Q: What does DFT-PBEsol give for Pd3PtGe2Si2 (Pm)?
A: The mean separation ⟨d⟩ between palladium and its 10 closest neighbors is 2.690 Å and the mean separation ⟨d⟩ between platinum and its 10 closest neighbors is 2.689 Å.